DFT results

When CaAuGe2 (Cmcm) is calculated with r²SCAN, the conventional cell volume is 342.5 Å³, the number of atoms in the cell is 16 and the volume per atom is 21.41 Å³.
When KLiNb2O6 (C2) is calculated with SevenNet-l3i5 (machine-learned potential), the conventional cell volume is 292.4 Å³, the number of formula units Z is 2 and the volume per atom is 14.62 Å³.
We ran GGA-PBE on Sb2AlP3 (P-3m1) and found that its conventional cell volume is 121.8 Å³ and its number of atoms in the cell is 6.
We ran GGA-PBE on PbSnF4 (P3_121) and found that its conventional cell volume (18 atoms) is 323.5 Å³ and its volume per atom is 17.97 Å³.
We ran HSE on PbO (I41/a) and found that its conventional cell volume (Z = 32) is 1639 Å³.
We ran HSE on HgZn2CdSSe3 (Cm) and found that its conventional cell volume is 402.0 Å³ and its number of formula units Z is 2.
When Hg5S2SeTe2 (I-4m2) is calculated with r²SCAN, the conventional cell volume is 606.5 Å³ and the number of atoms in the cell is 20.
When HfTiNi6 (P-6m2) is calculated with AM05, the conventional cell volume is 94.47 Å³ and the number of formula units Z is 1.
When Fe5Mn2Ni5 (C2/m) is calculated with MEAM (force field), the conventional cell volume is 279.6 Å³ and the number of atoms in the cell is 24.
When cubic K2SiF6 (Fm-3m) is calculated with GGA-PBE, the conventional cell volume is 563.7 Å³, the number of atoms in the cell is 36 and the volume per atom is 15.66 Å³.
When WMo3 (P4/mmm) is calculated with GGA-PBEsol, the conventional cell volume is 61.64 Å³ and the number of atoms in the cell is 4.
We ran r²SCAN on HfTaSi2C4 (P3m1) and found that its conventional cell volume (Z = 1) is 101.3 Å³ and its volume per atom is 12.66 Å³.
When Hf4NiGe (I422) is calculated with r²SCAN, the conventional cell volume (12 atoms) is 221.8 Å³ and the volume per atom is 18.48 Å³.
When CaCdC2O6 (R-3) is calculated with r²SCAN, the conventional cell volume (hexagonal axes, Z = 3) is 356.1 Å³.
We ran OFR2 on NiCuAg3 (Cm) and found that its conventional cell volume is 143.9 Å³ and its number of atoms in the cell is 10.
We ran r²SCAN+SOC on Hf2Mo2C3 (I4/mmm) and found that its conventional cell volume (Z = 2) is 175.8 Å³ and its volume per atom is 12.56 Å³.